DFT (r2SCAN) gives ordered K0.5Na0.5NbO3 (space group P4mm, tetragonal) (superlattice with a 2 + 2 repeat) a reflectance at 589 nm of 16.76 %, a refractive index at 589 nm of 2.386, an extinction coefficient at 589 nm of 0.000, a refractive index at 193 nm of 1.018 and an extinction coefficient at 193 nm of 1.132. When K0.5Na0.5NbO3 (alloy, Amm2) is measured, the refractive index is 2.23 (film, at 670 nm, along c, 298 K, approximate value, waveguide refractometry). r2SCAN+rVV10 predicts that TiTeSe (space group P2/m) has a shear modulus of 20.6 GPa, a Young's modulus of 50.7 GPa, a Poisson ratio of 0.23, a density of 5.67 g/cm³, a hydrostatic bulk modulus of 27.0 GPa and a universal anisotropy index of 2.2. Experiment gives TiTeSe (CdI2 type, P-3m1) a density of 5.79 g/cm³ (X-ray diffraction). r2SCAN+rVV10 predicts that K3TlCl6 (space group P21/c) has an elastic constant (C46) of -2.0 GPa. r2SCAN+U gives MgMo2O2(PO4)2 (space group P1, triclinic) a hole mass (along c) of 0.30 m_e and a hole mass (at 30° from [110]) of 27 m_e. DFT (r2SCAN) predicts that Co3NiPt4 (space group I4/mmm, tetragonal) has a states at Fermi level with spin-orbit coupling of 0.78 per eV per atom and a cohesive energy with spin-orbit coupling of 5.01 eV/atom. DFT (r2SCAN) predicts that HfCu4Zn4 (space group I4/mmm, tetragonal) has a states at the Fermi level of 0.31 per eV per atom. r2SCAN with HSE06 band edges predicts that interstitial Ga in K2LiGaF6 (space group Fm-3m) (in the growth that favours it most) has a formation energy with Fermi level at valence band top (charge +3) of -11.72 eV and a formation energy with Fermi level at valence band top (charge +2) of -5.93 eV. r2SCAN+U gives orthorhombic gallium iron oxide a volume of 10 Å³ per atom. DFT (r2SCAN) gives CaBi2(O2)(PO4)2 (space group Fdd2, orthorhombic) a hole mass (along a) of 0.65 m_e, a hole mass (along c) of 1.8 m_e and a hole mass (along b) of 2.1 m_e. r2SCAN shifted to the HSE06 gap gives Sr2Ag2NiO2Se2 (space group I4/mmm) a refractive index at long wavelengths of 2.55, an electronic permittivity of 6.51, a refractive index at 589 nm of 2.85, a birefringence at long wavelengths of 0.304, a birefringence at 589 nm of 0.781 and an onset of direct absorption at 1 per μm of 1.81 eV. r2SCAN+rVV10 predicts that α-Bi4(P2Se6)3 has an energy of formation of -0.2 eV per atom. DFT (r2SCAN) gives TaWC (space group P3m1, trigonal) an elastic constant (C11) of 542 GPa, an elastic constant (C12) of 146 GPa, an elastic constant (C13) of 194 GPa, an elastic constant (C33) of 551 GPa, an elastic constant (C44) of 159 GPa and an elastic constant (C14) of -36.0 GPa. DFT (r2SCAN) gives Ag3Sc3AlSe8 (space group R-3m, rhombohedral) a resistivity times mean free path along worst axis of 43.5 ×10⁻¹⁶ Ω m². the study of a defect (r2SCAN, against HSE06's band edges) predicts that a Mn_i center in AgCuCdGeSe4 (space group I-4, tetragonal) has an interstitial's formation energy in mid-gap, from its element of -0.18 eV. r2SCAN+U+rVV10 gives NaPuVCl6 (space group P-31c) a magnetisation of 0.15 T. hybrid DFT (HSE06) gives vanadium interstitial migration in zinc(II) oxide (ZnO) (charge state +3, unpaired electrons: 2) (remark: In r2SCAN a form with the displaced host atom further from the guest, or the host further rearranged, lies up to 0.3 eV below the lowest compact form) a migration barrier (in all three dimensions) of 1.27 eV.